DFT results

* orthorhombic Al$_{4}$AsSb$_{3}$ (Fmm2, no. 42): r2SCAN meta-GGA unit cell volume (32 atoms) 887.7 Å³
* monoclinic Ti$_{3}$NbAl$_{2}$Ru$_{6}$ (C2/m, no. 12): GAM volume of the conventional unit cell (Z = 2) 345.4 Å³, volume per atom 14.39 Å³
* gallium antimonide: PET-MAD-S 1.6+D3(BJ) (machine-learned potential) unit-cell volume (Z = 4) 227.3 Å³
* tetragonal Nb$_{2}$Co (I4/mcm, no. 140): AM05 conventional cell volume 181.7 Å³, number of formula units Z 4
* monoclinic Li$_{2}$TeIBr$_{5}$ (Cm, no. 8): MACE-MPA-0+D3(BJ) (machine-learned potential) volume of the conventional unit cell (Z = 2) 514.3 Å³, volume per atom 28.57 Å³
* Rb2SrMgSb2 (P-4m2): r2SCAN meta-GGA unit cell volume (Z = 1) 239.4 Å³
* rhombohedral InGa$_{4}$Al$_{2}$As$_{7}$ (R3m, no. 160): SevenNet-0 (machine-learned potential) unit cell volume (hexagonal axes, 42 atoms) 1029 Å³
* alpha-Na2B4O7 (P-1): r2SCANh volume of the unit cell 580.3 Å³, number of atoms in the cell 52, volume per atom 11.16 Å³
* Sn4Ge2Se3Te3 (P2/m): PET-MAD-S 1.6 (machine-learned potential) unit cell volume (Z = 1) 338.5 Å³
* rhombohedral Ru$_{2}$RhCoAl$_{4}$ (R3m, no. 160): SevenNet-0 (machine-learned potential) unit cell volume (hexagonal axes) 316.7 Å³, number of formula units Z 3, volume per atom 13.19 Å³
* rhombohedral Sn$_{2}$STe (R$\bar{3}$m, no. 166): HSE06 hybrid DFT volume of the conventional unit cell (hexagonal axes) 673.5 Å³, number of atoms in the cell 24, volume per atom 28.06 Å³
* cubic beryllium telluride (F$\bar{4}$3m, no. 216): WC cell volume V (Z = 4) 177.0 Å³
* orthorhombic Y(SeH)Se (Pmn2$_{1}$, no. 31): r2SCAN meta-GGA unit cell volume (Z = 2) 189.0 Å³
* Hg2CdZnS4 (P2221): r2SCAN meta-GGA cell volume V 770.2 Å³, number of formula units Z 4
* orthorhombic Zn$_{4}$GaSi (Pmmm, no. 47): r2SCAN+SOC cell volume V 90.04 Å³, number of formula units Z 1, volume per atom 15.01 Å³
* tetragonal ZnPbO$_{2}$ (P4mm, no. 99): vdW-DF-cx (remark: doubtful: it relaxed to a cell whose proportions differ from the given one's by over 8%) volume of the unit cell (Z = 1) 59.71 Å³